* U2Co21B6 in Fm-3m, dilute Mn solute: r²SCAN (remark: it replaces Co; with a chemical potential of 0.0 eV for the replaced atom) E_sol relative to the pure solute element -0.71 eV
* Pt in Fm-3m, dilute solid solution of copper: r²SCAN (remark: it replaces Pt) E_sol relative to the pure solute element -0.55 eV, solution enthalpy at the solid solubility limit 0.11 eV, solute misfit volume -3.2 Å³ per solute atom, vacancy–solute binding energy at the most strongly binding neighbor site -0.15 eV
* MnCu7 in Fm-3m, dilute solid solution of lanthanum: r²SCAN (remark: it replaces Cu; with a chemical potential of 0.0 eV for the replaced atom) E_sol relative to the pure solute element 1.92 eV
* SrMg4Sn2 in P4_2/mnm, dilute solid solution of phosphorus: r²SCAN (remark: it replaces Sn; with a chemical potential of -0.78 eV for the replaced atom) E_sol relative to the pure solute element -1.33 eV